At the DFT-r2SCAN level, KBi2 (Fd-3m) shows a volume of the conventional unit cell (24 atoms) of 868.5 Å³.
According to r2SCAN+rVV10, La6As2P3Te (C2/m) has a volume of the conventional unit cell (24 atoms) of 699.8 Å³.